Simulation summary

CaGa2Se4 [Fddd], Ga_Ca, crystallographic site 8a located at 0.12, 0.12, 0.12
functional: r2SCAN with HSE06 band edges
unpaired-electron count n_unp at a net charge of +1: 0.00
unpaired-electron count n_unp at a net charge of 0: 1
unpaired-electron count n_unp at a net charge of -1: 0.00

KNiIO6 [P312]
functional: r2SCAN + SOC
remark: The holes are so heavy that they may hop rather than move in bands, which the calculation assumes
intrinsic Seebeck coefficient at 900 K: -290 μV K⁻¹

ordered Hf0.75Zr0.25Rh [R-3m]
functional: r²SCAN
n(Hf 5d) per atom summed over filled states: 2.8
occupied Hf 5d band centre relative to E_F: -3.21 eV
n(Zr 4d) per atom summed over filled states: 2.9
occupied Zr 4d band centre relative to E_F: -2.50 eV
n(Rh 4d) per atom summed over filled states: 8.3
occupied Rh 4d band centre relative to E_F: -3.29 eV

Zr2CoNi6 [C2/m]
functional: r²SCAN
absolute value of the nuclear quadrupole coupling constant of cobalt: 5.23 MHz
highest Co NQR frequency: 1.11 MHz